Simulation summary

Task: estimate the r2SCAN result for Mo1 N4 Sc3 in I-43m, cubic (temperature: 300).
Answer: share of the heat-carrying phonons' scattering that is by four-phonon collisions at 300 K by the Boltzmann equation in r2SCAN 2.0 %

Q: What does r2SCAN give for Mo1 O6 Sn2 in P2_1/c, monoclinic (temperature: 300)?
A: The share of the heat-carrying phonons' scattering that is by four-phonon collisions at 300 K by the Boltzmann equation in r2SCAN is 2.9 % and the free path beyond which half of the heat is carried at 300 K by the Boltzmann equation in r2SCAN is 60.1 nm.